Calculations on B2C4OTh4 [C2/m] with r2SCAN yield a total spin moment of 0.00 μB/formula unit.
Calculations on Al3MgO [P21/m] with r2SCAN yield a net magnetic moment of 0.00 μB/formula unit.